Calculated properties

compound, space group, method, remark, mixing energy relative to PbO and PbS in the Pbcm structure [meV/atom]
Pb2SO, #26, LDA, doubtful: it includes the strain energy of another functional's geometry, 164.8